First-principles data

Calculations on ordered AgI1.5Br0.5 in P-1, no. 2 with r2SCAN+rVV10 yield a volume of 31.1 Å³ per atom.
Calculations on La4CoPd3 in Pmm2, no. 25 with r2SCAN meta-GGA yield an elastic constant (C11) of 85.1 GPa, an elastic constant (C12) of 53.3 GPa, an elastic constant (C13) of 44.3 GPa, an elastic constant (C22) of 84.8 GPa, an elastic constant (C23) of 60.5 GPa and an elastic constant (C33) of 77.2 GPa.
With r2SCAN+rVV10, we obtain for a neutral vacant Se site in Ba2BiInSe5 in Cmc2_1, no. 36 (site 4a at 0 0.5 0.91, Se-rich) a defect formation energy of 2.32 eV.
With PBEsol, with HSE06's band energies, we obtain for ScAlCO in P63mc a weighted electron mobility, the mobility times the density-of-states mass to the power 3/2 of 250 cm²/(V s), an electron mobility along c, where the crystal is tetragonal, trigonal or hexagonal of 35 cm²/(V s) and a valley factor of the electrons of 5.4.
Calculations on TiP in P6_3/mmc, no. 194 with r2SCAN meta-GGA yield a density of 4.23 g/cm³, an energy above competing phases of -177 meV/atom, a cohesive energy of 5.35 eV/atom and a states at Fermi level of 0.39 per eV per atom. In experiments on it, the density is 4.08 g/cm³ (crystal or theoretical maximum density).
With r2SCAN meta-GGA, we obtain for Cu2MnAl Heusler alloy in Fm-3m, no. 225 an absorption of a small sphere in water (400 to 700 nm) of 25 μm²/μm³ and an absorption of a small sphere in water (700 to 1350 nm) of 4.6 μm²/μm³.
Calculations on the (001) facet of Zr2Pt2GaBi in I-42d, no. 122 (Zr2GaBi-terminated, with 2 Pt beneath, from the bulk band edges) with r2SCAN meta-GGA yield a surface ionization energy of 4.24 eV.
With r2SCAN meta-GGA, we obtain for Ti2Pd2InSb in I-42d an energy above hull of 7 meV/atom, a cohesive energy of 4.35 eV/atom, a density of 7.69 g/cm³ and a formation energy with spin-orbit coupling of -0.602 eV/atom.
With HSE06 hybrid DFT, we obtain for BaSrCa2P2O in I4mm, no. 107 (-1% uniaxial strain along [001]) a lowest optical phonon at the zone centre (negative if imaginary) of 82.59 cm⁻¹.
Calculations on RbTlAg2Te2 in Pmma, no. 51 (P2/m order with 50% unlike pairs) with HSE06 hybrid DFT (remark: doubtful: a label or description may not fit the structure that was computed) yield an energy relative to the P-3m1 order with 25% unlike pairs of 9.377 meV/atom.
With r2SCAN+rVV10, we obtain for Sr2As in Pnnm, no. 58 an energy above hull of 102 meV/atom, a cohesive energy of 3.36 eV/atom and a density of 3.40 g/cm³.
With r2SCAN meta-GGA, we obtain for Rh5Zn6Ga in Immm, no. 71 a mean Bader charge (Rh) of -0.56 e, a mean Bader charge (Zn) of 0.41 e and a mean Bader charge (Ga) of 0.32 e.
Calculations on Mg2YSi2 in P4/mmm, no. 123 with mBEEF yield an energy of formation of -0.41 eV per atom.
Calculations on Y5Co19 in R-3m, no. 166 with r2SCAN meta-GGA yield a mean Bader charge (Y) of 1.60 e and a mean Bader charge (Co) of -0.42 e.
With r2SCAN+U, we obtain for KBaUBr6 in P-31c a sizes of spin moments (with spin-orbit coupling, U) of 2.68 μB and a net spin moment (with spin-orbit coupling) of 2.90 μB per formula unit.
With r2SCAN meta-GGA, we obtain for Y3AsO7 in Cmcm, no. 63 an elastic constant (C11) of 287 GPa, an elastic constant (C12) of 109 GPa, an elastic constant (C13) of 111 GPa, an elastic constant (C22) of 319 GPa, an elastic constant (C23) of 128 GPa and an elastic constant (C33) of 313 GPa.
With r2SCAN meta-GGA, we obtain for Sr3WO6 in R-3, no. 148 a bulk modulus of 103 GPa.
With r2SCAN meta-GGA, we obtain for AlTaO4 in P2_1/c, no. 14 an energy above hull of 64 meV/atom, a cohesive energy of 6.96 eV/atom, a density of 7.27 g/cm³ and a formation energy with spin-orbit coupling of -3.142 eV/atom. Measurements on AlTaO4 (alumotantite, Pbcn) find a density of 7.47 g/cm³.
With HSE06 hybrid DFT, we obtain for a random alloy of SnSe0.9Te0.1 in Pnma a gaps to the conduction edge at other points (near k = (0, 0.43, 0.1)) of 1.29 eV and a gaps to the conduction edge at other points (near k = (0, 0.3, 0.24)) of 1.31 eV.
With r2SCAN+U, we obtain for triple perovskite Ba3CoTa2O9 (at 600 K) a lattice thermal conductivity within one 100 nm grain (a) of 2.7 W/(m K), a lattice thermal conductivity within one 100 nm grain (b) of 2.7 W/(m K) and a lattice thermal conductivity within one 100 nm grain (c) of 2.2 W/(m K).
Calculations on VSn2 in Fddd, no. 70 with r2SCAN meta-GGA yield a net moment of 0.00 μB per atom.
With r2SCAN+rVV10, we obtain for the (0001) facet of Zr3TaS8 in R-3m, no. 166 a work function of 5.38 eV.
Calculations on N on O's site next to a vacancy of O in MgO in Fm-3m with HSE06 hybrid DFT (remark: N_O–v_O(+5) may not be converged; shallow levels aren't counted) yield a highest stable charge of 5 e.
With r2SCAN+rVV10, we obtain for Mg(NO3)2·6H2O in P21/c a bulk modulus of 24 GPa.